DFT results

HoDy4Ni2Bi (I4/mcm) | DFT-PBE | unit cell volume 795.5 Å³ | number of atoms in the cell 32
BaMg2As2O8 (R-3) | SevenNet-0 (machine-learned potential) | unit cell volume (hexagonal axes) 538.6 Å³ | number of atoms in the cell 39
SnGeO4 (P21/c) | DFT-PBEsol | unit cell volume 129.0 Å³ | number of formula units Z 2
SrCa2O3 (P-3m1) | DFT-r2SCAN | unit cell volume (Z = 1) 89.10 Å³
HgN3 (P2_1/c) | PET-OMat-S+D3(BJ) (machine-learned potential) | unit cell volume (Z = 4) 271.3 Å³ | volume per atom 16.96 Å³
AgCu9 (P4/mmm) | EAM (force field) | unit cell volume 124.1 Å³ | number of formula units Z 1
BeHg3S4 (R3m) | DFT-HSE06 | unit cell volume (hexagonal axes, Z = 3) 551.0 Å³ | volume per atom 22.96 Å³
Cs2Rb2AuBr2Cl (P2/m) | PET-OMat-S (machine-learned potential) | unit cell volume 368.1 Å³ | number of atoms in the cell 8
LaMnO3 (R-3c) | DFT-PBE | unit cell volume (hexagonal axes) 365.5 Å³ | number of atoms in the cell 30
CdI2-type SiS2 (P-3m1) | rev-vdW-DF2 | unit cell volume (Z = 1) 54.69 Å³
MgTi5Ni6 (Immm) | DFT-PBEsol | unit cell volume 319.1 Å³ | number of formula units Z 2 | volume per atom 13.30 Å³
Ga2S3 (Imm2) | DFT-r2SCAN | unit cell volume (10 atoms) 219.5 Å³
Al16GeSb15 (I-43m) | revTPSS | unit cell volume 1890 Å³ | number of atoms in the cell 64 | volume per atom 29.53 Å³
Fe3Pt3PdNi5 (Pm) | EAM (force field) | unit cell volume 145.8 Å³ | number of atoms in the cell 12
β-CoAl | DFT-PBEsol | unit cell volume (2 atoms) 22.50 Å³
SiCl2 (Pnma) | r²SCAN+rVV10 | unit cell volume (Z = 4) 325.9 Å³
AgInSe2 (R3m) | DFT-r2SCAN | unit cell volume (hexagonal axes) 339.7 Å³ | number of formula units Z 3
Pd6Ag5Sn (Pmmm) | DFT-r2SCAN | unit cell volume (12 atoms) 195.0 Å³
TiS3 (P2_1/m) | r²SCAN+rVV10 | unit cell volume 148.6 Å³ | number of atoms in the cell 8 | volume per atom 18.58 Å³
NaCuPt2O6 (Cmmm) | DFT-r2SCAN | unit cell volume 224.2 Å³ | number of formula units Z 2 | volume per atom 11.21 Å³
Sr3CaPd4Cu2Ge6 (Cm) | DFT-HSE06 | unit cell volume 667.8 Å³ | number of formula units Z 2
LiAgCl2 (R-3m) | DFT-r2SCAN | unit cell volume (hexagonal axes) 230.5 Å³ | number of formula units Z 3
HfPtCu2 (P4/mmm) | DFT-r2SCAN | unit cell volume (Z = 1) 60.15 Å³
YScBiO (P4/nmm) | r²SCAN+rVV10 | unit cell volume 173.0 Å³ | number of formula units Z 2